PBE gives AgAlO2 [No. 33] a unit cell volume (16 atoms) of 210.7 Å³. r2SCAN+rVV10 predicts that FeNbTe5 [P21/m] has a unit-cell volume of 381.2 Å³ and a number of atoms in the cell of 14. r2SCAN predicts that Zn2Si2AsP2Sb [P1] has a cell volume of 171.6 Å³ and a number of atoms in the cell of 8. rev-vdW-DF2 gives PtTeCl2 [P21/m] (remark: doubtful: it relaxed to a cell whose proportions differ from the given one's by over 8%) a volume of the conventional unit cell (8 atoms) of 208.1 Å³ and a volume per atom of 26.01 Å³. HSE06 gives BaSr3Cu4O6 [P1] a volume of the conventional unit cell of 269.3 Å³, a number of formula units Z of 1 and a volume per atom of 19.24 Å³. r2SCAN predicts that DyAl [No. 221] has a volume of the unit cell (Z = 1) of 46.70 Å³. LDA predicts that Ba2SiO4 [No. 11] has a unit cell volume of 226.9 Å³, a number of formula units Z of 2 and a volume per atom of 16.21 Å³. PBE+D3(BJ) gives In3GaSe4 [P3m1] a unit cell volume of 224.4 Å³, a number of formula units Z of 1 and a volume per atom of 28.05 Å³. r2SCAN+U+rVV10 predicts that Tl2CuBrCl3 [No. 65] has a volume of the conventional unit cell (Z = 2) of 357.6 Å³. r2SCAN predicts that CsCo2VS6 [No. 8] has a unit cell volume (Z = 2) of 469.4 Å³. SCAN+rVV10 predicts that Zr2TiVAs2 [No. 71] has a volume of the conventional unit cell (12 atoms) of 203.7 Å³ and a volume per atom of 16.97 Å³. r2SCAN+rVV10 predicts that ZrSbAs [C2/m] has a conventional cell volume (24 atoms) of 525.1 Å³ and a volume per atom of 21.88 Å³. r2SCAN gives Ti2Ni2InBi [I-42d] a unit cell volume of 427.0 Å³, a number of atoms in the cell of 24 and a volume per atom of 17.79 Å³. r2SCAN+rVV10 gives Mo2SSe3 [No. 6] a conventional cell volume of 123.6 Å³ and a number of formula units Z of 1. r2SCAN0 gives RbK6Li5Ba5Zn6GeF36 [No. 8] a conventional cell volume of 1601 Å³ and a number of atoms in the cell of 120. r2SCAN predicts that CaCr4C4 [No. 87] has a unit cell volume of 194.4 Å³, a number of atoms in the cell of 18 and a volume per atom of 10.80 Å³.